At the r²SCAN level, Ba₃PbS (barium lead sulfide) [Pm-3m] shows a cell volume V (5 atoms) of 218.3 Å³ and a volume per atom of 43.66 Å³.

At the r2SCAN+rVV10 level, LaGa2P3 [Amm2] shows a volume of the conventional unit cell (Z = 26) of 3538 Å³.